TlGd4Al3Ta2O16 in Pc
functional: r2SCAN+rVV10
remark: the magnetic order is undecided
total magnetic moment: 7.00 μB per formula unit

PtAs2 in Pa-3
functional: r2SCAN+rVV10
total magnetic moment: 0.00 μB per formula unit

ThIrPt2 in P4/mmm
functional: r2SCAN meta-GGA
total magnetic moment: 0.00 μB per formula unit

Ba4Bi3HgO12 in I41/a
functional: r2SCAN+rVV10
total magnetic moment: 0.00 μB per formula unit

NiInCr4Se8 in F-43m
functional: r2SCAN meta-GGA
total magnetic moment: 0.00 μB per formula unit

CoNi5 in P4/mmm
functional: WC
total magnetic moment: 4.73 μB per formula unit

Y3CuN in Cmcm
functional: r2SCAN meta-GGA
total magnetic moment: 1.24 μB per formula unit

Ba2ZrTiS6 in P3m1
functional: r2SCAN+rVV10
total magnetic moment: 0.00 μB per formula unit

RbCeHgO3 in Cm
functional: r2SCAN meta-GGA
total magnetic moment: 0.00 μB per formula unit

Ba2CrRuO6 in Fm-3m
functional: r2SCAN+rVV10
total magnetic moment: 0.00 μB per formula unit

CsCu2ICl2 in Cmcm
functional: r2SCAN+rVV10
total magnetic moment: 0.00 μB per formula unit

BaSrCuSi in R3m
functional: GGA-PBEsol
total magnetic moment: 0.00 μB per formula unit